Q: What does r²SCAN+U give for a neutral P-site vacancy (V_P) in CuFeO(PO4) [Pnma] (P-rich)?
A: The formation energy is 12.5 eV.

Task: estimate the r²SCAN+D4 result for a neutral La-site vacancy (V_La) in BaLaNO [Pmc21] (32-atom host supercell, chemical potentials taken from the elemental phases) (remark: doubtful: it includes the strain energy of another functional's geometry).
Answer: formation energy 7.5 eV

Q: What does MACE-MPA-0 (machine-learned potential) give for a neutral Ni antisite on the Mg site (Ni_Mg) in SrMgNiGa [R3m] (32-atom host supercell, chemical potentials taken from the elemental phases)?
A: The formation energy is -0.1 eV.

Task: estimate the PET-OMat-S (machine-learned potential) result for a neutral Al-on-La antisite (next to 2 Al, 6 Ga and 4 La) in La3Ga3Al [P-1] (28-atom cell, from the pure elements).
Answer: formation energy 1.4 eV

Q: What does optPBE-vdW give for a neutral interstitial O atom (O_i) in SnGe11 [Pm] (supercell of 24 atoms, under tin-rich conditions) (remark: doubtful: it includes the strain energy of another functional's geometry)?
A: The formation energy is -1.5 eV.

Task: estimate the DFT (PBEsol) result for a neutral In-site vacancy (V_In) (next to 3 Ag, 3 Au and 6 In) in Au3Ag7In2 [P3m1] (48-atom host supercell, chemical potentials taken from the elemental phases) (remark: doubtful).
Answer: formation energy -0.2 eV

Q: What does r²SCAN-L give for a neutral native F interstitial (F_i) in NbVF6 [Fm-3m] (32-atom host supercell, chemical potentials taken from the elemental phases) (remark: not the ground state; doubtful: it includes the strain energy of another functional's geometry)?
A: The formation energy is -2.0 eV.

Task: estimate the r²SCAN+rVV10 result for a neutral O vacancy in MoO3 [Cmcm] (site 4c at 0 0.22 0.25, O-rich) (remark: Another defect let the crystal relax to a form that is 9 meV per atom lower, so the crystal is unstable at 0 K, and these numbers are for the undistorted form).
Answer: formation energy 0.5 eV

Q: What does DFT (r2SCAN) give for a neutral Ge-site vacancy (V_Ge) in Y5Ge2O12 [C2/m] (Ge-rich)?
A: The formation energy is 7.0 eV.

Q: What does SevenNet-l3i5 (machine-learned potential) give for a neutral Si vacancy in Co5Si3 [P63/mcm] (32-atom cell, Co-rich)?
A: The formation energy is 1.3 eV.

Q: What does DFT (r2SCAN) give for a neutral Co-site vacancy (V_Co) in Co6GaAl5 [Cmmm] (Wyckoff position 4k (0, 0, 0.25), Co-rich limit)?
A: The formation energy is 1.1 eV.

Task: estimate the GAM result for a neutral P vacancy in ScCu4P2 [P42/mnm] (28-atom cell, from the pure elements) (remark: doubtful: it includes the strain energy of another functional's geometry).
Answer: formation energy 1.8 eV

Q: What does r²SCANh give for a neutral S-site vacancy (V_S) in BaPdS2 [Cmcm] (S-rich)?
A: The formation energy is 2.2 eV.

Task: estimate the hybrid DFT (HSE06) result for a neutral La-site vacancy (V_La) in BaCaLa [P4/nmm] (24-atom host supercell, chemical potentials taken from the elemental phases) (remark: doubtful: it includes the strain energy of another functional's geometry).
Answer: formation energy 1.6 eV

Q: What does DFT (r2SCAN) give for a neutral N-site vacancy (V_N) in Hf4BN2 [Cmcm] (N-rich)?
A: The formation energy is 4.2 eV.

Task: estimate the hybrid DFT (HSE06) result for a neutral Nb-site vacancy (V_Nb) (next to 3 C and 3 N) in TaNb3C2N2 [P-6m2] (32-atom host supercell, chemical potentials taken from the elemental phases) (remark: doubtful: it includes the strain energy of another functional's geometry).
Answer: formation energy 3.9 eV

Task: estimate the DFT (r2SCAN) result for a neutral Si-site vacancy (V_Si) in BaZrSi3O9 [P-6c2] (Si-rich).
Answer: formation energy 13.3 eV

Q: What does DFT (r2SCAN) give for a neutral Ru antisite on the Hf site (Ru_Hf) in HfRuRhIn [F-43m] (32-atom host supercell, chemical potentials taken from the elemental phases)?
A: The formation energy is 4.0 eV.

Q: What does hybrid DFT (HSE06) give for a neutral Mo vacancy (site 2 of 2) in Rb2Mo3As3 [P-6m2] (32-atom cell, from the pure elements) (remark: doubtful: it includes the strain energy of another functional's geometry)?
A: The formation energy is 2.0 eV.